Calculated properties

Compound & Symmetry & Functional & Energy of formation [eV/atom] \\
\hline
Ga5P2As2Sb & C2 & r2SCAN & -0.4 \\
monoclinic Y2PdGeSi & C2/m, No. 12 & r2SCAN & -1.0 \\